{"formula": "Si-Al-B-Y-O-N glass (cation ratio Si:Al:B:Y = 63:22:10:5, N/(N+O) = 0.4)", "xc": "DFT (r2SCAN)", "remark": "a learned potential made the glass", "zero-frequency dielectric constant": 7.21}